Simulation summary

Q: What does GAM give for orthorhombic Zr$_{2}$Ta$_{2}$SiGe in No. 63?
A: The conventional cell volume is 432.6 Å³ and the number of formula units Z is 4.

Q: What does DFT (PBEsol) give for monoclinic GaAl$_{2}$P$_{2}$Sb in No. 8?
A: The cell volume is 274.5 Å³ and the number of formula units Z is 2.

Q: What does DFT (PBEsol) give for tetragonal Ga$_{5}$As$_{4}$Sb in No. 119?
A: The cell volume is 475.7 Å³ and the number of formula units Z is 2.

Q: What does r2SCAN meta-GGA give for tetragonal La$_{3}$V$_{2}$N$_{6}$ in No. 139?
A: The unit cell volume is 304.0 Å³ and the number of formula units Z is 2.

Q: What does DFT (PBEsol) give for tetragonal BaCu$_{2}$O$_{2}$ in No. 141?
A: The unit cell volume (20 atoms) is 320.4 Å³ and the volume per atom is 16.02 Å³.

Task: estimate the optPBE-vdW result for trigonal MnSnTaS$_{6}$ in No. 156.
Answer: unit cell volume (Z = 1) 189.8 Å³

Q: What does r2SCAN meta-GGA give for monoclinic Mn$_{2}$FeC in No. 14?
A: The unit cell volume is 165.0 Å³ and the number of formula units Z is 4.

Task: estimate the rev-vdW-DF2 result for orthorhombic PbSSe$_{4}$ in No. 31.
Answer: cell volume 314.1 Å³ and number of atoms in the cell 12

Task: estimate the DFT (PBE) result for LaGa2 in P6/mmm.
Answer: unit cell volume 72.92 Å³ and number of atoms in the cell 3

Q: What does SevenNet-l3i5 (machine-learned potential) give for orthorhombic LaCoIn$_{4}$ in No. 63?
A: The unit-cell volume (24 atoms) is 563.4 Å³.

Task: estimate the PET-OMAD-S (machine-learned potential) result for monoclinic Ga$_{3}$YN$_{4}$ in No. 8.
Answer: conventional cell volume 206.9 Å³ and number of formula units Z 2

Q: What does HSE06 hybrid DFT give for orthorhombic La$_{2}$Rh in No. 58?
A: The cell volume V is 198.7 Å³ and the number of atoms in the cell is 6.

Task: estimate the AM05 result for tetragonal LiZn$_{2}$ScO$_{4}$ in No. 121.
Answer: volume of the conventional unit cell (16 atoms) 192.2 Å³ and volume per atom 12.01 Å³

Q: What does r2SCANh give for L12 Mn3Ir in Pm-3m?
A: The unit cell volume (Z = 1) is 58.20 Å³.

Task: estimate the DFT (PBEsol) result for BiGaO3 in Cm.
Answer: cell volume V 129.3 Å³ and number of atoms in the cell 10

Q: What does DFT (PBEsol) give for Ba2MoO6Ti in No. 225?
A: The cell volume (40 atoms) is 510.6 Å³ and the volume per atom is 12.77 Å³.

Q: What does PET-MAD-S 1.6+D3(BJ) (machine-learned potential) give for C10H10I4N2Pt in C2/m?
A: The conventional cell volume (Z = 2) is 763.9 Å³.

Q: What does DFT (PBE) give for monoclinic cesium hexachlorotungstate(V) in No. 15?
A: The cell volume is 1043 Å³ and the number of formula units Z is 4.

Task: estimate the PET-OMAD-S (machine-learned potential) result for rhombohedral TlBiSeTe in No. 160.
Answer: volume of the conventional unit cell (hexagonal axes) 372.6 Å³ and number of atoms in the cell 12

Q: What does B1WC give for monoclinic Pb$_{2}$MgSnSe$_{4}$ in No. 10?
A: The volume of the unit cell (Z = 1) is 204.7 Å³.

Task: estimate the LDA+U result for Sr2NiF6 in P-3m1.
Answer: unit-cell volume (Z = 1) 107.3 Å³

Q: What does r2SCAN+rVV10 give for monoclinic ordered BaHg$_{0.5}$Cd$_{0.5}$Te$_{2}$ in No. 11?
A: The unit cell volume (16 atoms) is 584.5 Å³.

Q: What does rVV10 give for orthorhombic gallium monochloride in No. 63?
A: The cell volume V is 206.4 Å³ and the number of formula units Z is 4.

Q: What does DFT (PBEsol) give for tetragonal Cu$_{2}$NiCo in No. 123?
A: The unit cell volume (4 atoms) is 43.52 Å³ and the volume per atom is 10.88 Å³.

Q: What does PET-OMat-S (machine-learned potential) give for orthorhombic SrIrNi in No. 74?
A: The unit-cell volume (12 atoms) is 218.5 Å³.

Task: estimate the r2SCAN meta-GGA result for Ba3Sr2Ca8 in C2/m.
Answer: unit cell volume (Z = 2) 1336 Å³

Q: What does r2SCAN meta-GGA give for monoclinic SiPN$_{3}$ in No. 4?
A: The volume of the unit cell (10 atoms) is 112.1 Å³.

Task: estimate the r2SCAN meta-GGA result for orthorhombic InGaSe$_{2}$ in No. 31 (remark: doubtful: it relaxed to a cell whose proportions differ from the given one's by over 8%).
Answer: conventional cell volume 207.7 Å³ and number of formula units Z 2

Q: What does MACE-MPA-0+D3(BJ) (machine-learned potential) give for tetragonal lutetium tantalate in No. 115?
A: The unit cell volume (6 atoms) is 65.58 Å³.

Task: estimate the DFT (PBEsol) result for orthorhombic ordered Mg$_{0.5}$Zn$_{0.5}$ in No. 65.
Answer: unit cell volume 138.5 Å³, number of atoms in the cell 8 and volume per atom 17.31 Å³

Q: What does HSE06 hybrid DFT give for cubic Sn$_{6}$SiO$_{8}$ in No. 216?
A: The unit-cell volume (Z = 4) is 1118 Å³ and the volume per atom is 18.63 Å³.

Task: estimate the r2SCAN meta-GGA result for tetragonal AgZnNbO$_{4}$ in No. 82.
Answer: conventional cell volume 230.6 Å³ and number of atoms in the cell 14